First-principles data

compound & space group & functional & volume of the unit cell [Å³] & number of atoms in the cell \\
\hline
CaPdAs & Pnma & DFT (r2SCAN) & 236.3 & 12 \\